With r2SCAN meta-GGA, we obtain for monoclinic VB2O4 [C2/c] a total spin moment of 0.00 μB per formula unit. Calculations on tetragonal LiLaGeO4 [I-4] with r2SCAN meta-GGA yield a total spin moment of 0.00 μB per formula unit. Calculations on rhombohedral Fe3Co4NiGa2 [R-3m] with DFT (PBEsol) yield a total spin moment of 13.83 μB per formula unit. With r2SCAN meta-GGA, we obtain for Rb2WO3(TeO3) [P-43m] a total spin moment of 0.00 μB per formula unit. Calculations on cubic CeS [Fm-3m] with BLYP (remark: in its own antiferromagnetic order) yield a total spin moment of 0.00 μB per formula unit. With PBE+U, we obtain for rhombohedral Cs2NaCrF6 [R-3m] a total spin moment of 3.0 μB per formula unit. Calculations on cubic Y8CrNi8Bi7 [F-43m] with r2SCAN meta-GGA yield a total spin moment of 0.00 μB per formula unit. With r2SCAN meta-GGA, we obtain for hexagonal CuTh2PN2 [P6_3/mmc] a total spin moment of 0.00 μB per formula unit. Calculations on rhombohedral MnSiO3 [R-3] with r2SCAN+rVV10 yield a total spin moment of 0.00 μB per formula unit. With DFT (PBEsol), we obtain for hexagonal Ni2GeSb [P-6m2] a total spin moment of 0.00 μB per formula unit. Calculations on orthorhombic Ni5In [Cmmm] with DFT (PBEsol) yield a total spin moment of 1.29 μB per formula unit. Calculations on tetragonal Cs3AgNiO3 [I4mm] with r2SCAN meta-GGA yield a total spin moment of 0.00 μB per formula unit.